Zr6ON2 [Pnnm]
functional: r2SCAN meta-GGA
formation energy: -1.5 eV per atom

triclinic AgInSnTeSe3 [P1, triclinic]
functional: r2SCAN meta-GGA
formation energy: -0.4 eV per atom

orthorhombic Ba3MgTe4 [Pnma, orthorhombic]
functional: r2SCAN meta-GGA
formation energy: -1.8 eV per atom

trigonal CaSn2Se3 [P-3m1, trigonal]
functional: SCAN+rVV10
formation energy: -1.0 eV per atom

monoclinic InPbI2Br [Cm, monoclinic]
functional: r2SCAN+rVV10+SOC
formation energy: -0.9 eV per atom

tetragonal La4CuGa3 [P4/mmm, tetragonal]
functional: r2SCAN meta-GGA
formation energy: -0.5 eV per atom

monoclinic Cd2ScPd2 [C2/m, monoclinic]
functional: rev-vdW-DF2
formation energy: -0.5 eV per atom

monoclinic Al4As2S3 [Cc, monoclinic]
functional: r2SCAN+rVV10
formation energy: -0.9 eV per atom

tetragonal FeCo4Ga5 [P4/mmm, tetragonal]
functional: r2SCAN meta-GGA
formation energy: -0.1 eV per atom

monoclinic Ca3RuInP4 [Cm, monoclinic]
functional: r2SCAN meta-GGA
formation energy: -1.0 eV per atom

tetragonal Ni3CdAl2 [P4/mmm, tetragonal]
functional: PET-OMat-S (machine-learned potential)
formation energy: -0.4 eV per atom

rhombohedral GeIrF6 [R-3, rhombohedral]
functional: DFT (PBEsol)
formation energy: -1.7 eV per atom

orthorhombic Cd3Zn2S4Se [Imm2, orthorhombic]
functional: PET-MAD-S 1.6 (machine-learned potential)
formation energy: -0.7 eV per atom

orthorhombic RbPdCd3 [Imma, orthorhombic]
functional: r2SCAN+rVV10
formation energy: -0.2 eV per atom

hexagonal La2PdCuGe2 [P-6m2, hexagonal]
functional: MS-PBEl
remark: doubtful: it includes the strain energy of another functional's geometry
formation energy: -0.8 eV per atom

tetragonal Pb3In2O5Se [P4/mmm, tetragonal]
functional: DFT (PBEsol)
formation energy: -1.1 eV per atom